DFT results

Q: What does DFT-LDA give for orthorhombic AlB3N4 (Pmm2, no. 25)?
A: The cell volume (Z = 1) is 77.58 Å³.

Q: What does PET-OMat-S+D3(BJ) (machine-learned potential) give for trigonal HfS6SnZr (P3m1, no. 156)?
A: The cell volume is 197.8 Å³ and the number of formula units Z is 1.

Task: estimate the r2SCAN meta-GGA result for rhombohedral Al2EuO7Sb2 (R32, no. 155).
Answer: cell volume (hexagonal axes, Z = 3) 572.4 Å³ and volume per atom 15.90 Å³

Q: What does r2SCAN meta-GGA give for LuPt (Pm-3m)?
A: The cell volume is 39.46 Å³ and the number of formula units Z is 1.

Q: What does PBE+D3(BJ) give for orthorhombic CuO2Sn (Imma, no. 74) (remark: not the ground state)?
A: The cell volume is 267.4 Å³ and the number of atoms in the cell is 16.

Task: estimate the OFR2 result for trigonal BaLa2Se3 (P-3m1, no. 164).
Answer: cell volume (Z = 1) 177.4 Å³

Task: estimate the PET-OMat-S (machine-learned potential) result for trigonal Cl6K2Ti (P-3m1, no. 164).
Answer: cell volume (Z = 1) 256.3 Å³

Q: What does HSE06 hybrid DFT give for cubic BaSiSr (F-43m, no. 216)?
A: The cell volume is 481.5 Å³ and the number of atoms in the cell is 12.

Q: What does r2SCAN meta-GGA give for Cd2Sn2S3Te (P3m1)?
A: The cell volume is 239.4 Å³ and the number of formula units Z is 1.

Task: estimate the PET-OMAD-S (machine-learned potential) result for orthorhombic GeLaNZn2 (Cmcm, no. 63).
Answer: cell volume (Z = 4) 330.9 Å³ and volume per atom 16.55 Å³

Q: What does rev-vdW-DF2 give for rhombohedral F6KRa3 (R-3m, no. 166)?
A: The cell volume (hexagonal axes) is 767.4 Å³, the number of formula units Z is 3 and the volume per atom is 25.58 Å³.

Task: estimate the r2SCAN meta-GGA result for orthorhombic CaF11Hf2 (Ibam, no. 72).
Answer: cell volume 834.4 Å³, number of atoms in the cell 56 and volume per atom 14.90 Å³

Task: estimate the SevenNet-l3i5 (machine-learned potential) result for tetragonal Al7Pd5 (I4mm, no. 107).
Answer: cell volume (24 atoms) 413.4 Å³ and volume per atom 17.23 Å³

Task: estimate the DFT (PBEsol) result for orthorhombic Al4AuRu3 (Pmmm, no. 47).
Answer: cell volume 109.2 Å³ and number of atoms in the cell 8

Task: estimate the MACE-MPA-0 (machine-learned potential) result for α-LiGaO2 (R-3m).
Answer: cell volume (hexagonal axes, Z = 3) 109.0 Å³

Q: What does PET-MAD-S 1.6 (machine-learned potential) give for orthorhombic Ca4Ge3Nb4Sn (Amm2, no. 38)?
A: The cell volume is 547.3 Å³, the number of formula units Z is 2 and the volume per atom is 22.81 Å³.

Q: What does r2SCAN meta-GGA give for LiInAs2O7 (C2)?
A: The cell volume (Z = 2) is 278.7 Å³.

Task: estimate the MACE-MPA-0 (machine-learned potential) result for monoclinic CGe3Si6 (Cm, no. 8).
Answer: cell volume 378.8 Å³ and number of formula units Z 2

Q: What does HSE06 hybrid DFT give for orthorhombic NiY (Cmcm, no. 63) (remark: doubtful: it relaxed to a cell whose proportions differ from the given one's by over 8%)?
A: The cell volume is 159.9 Å³ and the number of atoms in the cell is 8.

Q: What does r2SCAN meta-GGA give for orthorhombic PRhTa (Pnma, no. 62)?
A: The cell volume is 168.8 Å³ and the number of formula units Z is 4.

Task: estimate the DFT (PBEsol) result for CaMgS2 (Pmmn).
Answer: cell volume 168.2 Å³ and number of atoms in the cell 8

Task: estimate the HSE06 hybrid DFT result for cubic Ge4Li4LuPt4Y3 (P-43m, no. 215).
Answer: cell volume 270.8 Å³ and number of atoms in the cell 16

Task: estimate the r2SCAN meta-GGA result for cubic FePd (Pm-3m, no. 221) (remark: not the ground state).
Answer: cell volume (2 atoms) 28.13 Å³ and volume per atom 14.06 Å³

Task: estimate the r2SCAN+rVV10 result for monoclinic HfNa2STe2 (C2/m, no. 12).
Answer: cell volume 631.4 Å³, number of atoms in the cell 24 and volume per atom 26.31 Å³